1. cadmium ruthenium fluoride (CdRuF6) (space group #148): r2SCAN meta-GGA (remark: doubtful: two programs disagree under PBEsol) unit cell volume (hexagonal axes, Z = 3) 333.9 Å³, volume per atom 13.91 Å³
2. barium copper bismuth sulfide (Ba2Cu2BiS5) (space group #12): PET-MAD-S 1.6 (machine-learned potential) unit-cell volume 473.6 Å³, number of atoms in the cell 20, volume per atom 23.68 Å³